Simulation summary

rev-vdW-DF2 gives BSF in P3m1, trigonal a cell volume (Z = 1) of 41.31 Å³.
DFT (PBEsol) predicts that Ga5As3Se3 in Pmm2, orthorhombic has a volume of the unit cell (11 atoms) of 260.8 Å³.
HISS+SOC gives TiZr4ScGe4 in P4/m, tetragonal a conventional cell volume (10 atoms) of 187.2 Å³.
rVV10 predicts that Si3GeTe4I4 in P1, triclinic (remark: doubtful: it relaxed to a cell whose proportions differ from the given one's by over 8%) has a conventional cell volume of 431.2 Å³ and a number of formula units Z of 1.
DFT (r2SCAN) gives Zn2Sr2SiN4 in Pnma, orthorhombic a unit cell volume (Z = 4) of 506.9 Å³.
r2SCAN+D4 predicts that AlAu in P4/nmm, tetragonal has a conventional cell volume of 66.16 Å³ and a number of atoms in the cell of 4.
r2SCAN-L predicts that Hf4SbC2As in P-6m2 has a unit-cell volume (Z = 1) of 132.7 Å³.
r2SCAN+rVV10 gives ThBaTe4 in C2/m, monoclinic a volume of the unit cell (24 atoms) of 847.9 Å³.
PET-OMat-S (machine-learned potential) gives GaIn3Hf8C4 in Imm2, orthorhombic a unit-cell volume (32 atoms) of 558.9 Å³ and a volume per atom of 17.46 Å³.
DFT (r2SCAN) gives SnAuAg4Sb2 in P-4m2, tetragonal a unit cell volume of 165.6 Å³ and a number of formula units Z of 1.
DFT (PBE) predicts that Ag3Cu2Cl5 in C2/m has a conventional cell volume of 445.2 Å³ and a number of formula units Z of 2.
DFT-LDA gives SnAuAg in F-43m, cubic a unit cell volume (12 atoms) of 253.5 Å³.
DFT (PBEsol) predicts that Al5Cu3 in Pmm2, orthorhombic has a unit cell volume of 111.6 Å³ and a number of formula units Z of 1.
DFT (r2SCAN) gives InNiSb in F-43m, cubic a conventional cell volume of 240.8 Å³, a number of atoms in the cell of 12 and a volume per atom of 20.07 Å³.
DFT (r2SCAN) gives Ag3PSe4 in Pmn21, orthorhombic a volume of the conventional unit cell of 390.1 Å³, a number of formula units Z of 2 and a volume per atom of 24.38 Å³.
DFT (PBE) predicts that NiPdPtCo in P4mm, tetragonal has a unit cell volume (Z = 1) of 53.41 Å³.